Ag2Sb2MnSe6 (C2/m)
functional: DFT (PBEsol)
D(E) averaged from about 0.4 eV below to about 0.4 eV above E_F: 0.335 states/eV per atom
spin polarization near the Fermi level: 45.03 %
shear modulus (VRH average): 20.73 GPa
polycrystalline Young's modulus (Hill): 55.13 GPa
maximum site-projected spin moment: 3.423 μ_B
Poisson's ratio from the Hill-averaged bulk and shear moduli: 0.329

HfTiAs₂ (P3̄m1, trigonal)
functional: r2SCAN meta-GGA
mean energy of the filled arsenic 4p states measured from the Fermi level: -3.79 eV

TaMnCoGa (F4̄3m, cubic)
functional: r2SCAN meta-GGA
remark: may be too low, without LO-TO splitting
maximum phonon wavenumber: 325 cm-1

K₂AgSbS₄ (Pnn2, orthorhombic), Sm on the Ag site, 2a position (0, 0, 0.51), optimal growth conditions for forming this defect
functional: r²SCAN+rVV10 with HSE06 band edges
remark: further charges may be stable
formation energy with the Fermi level at midgap: 2.68 eV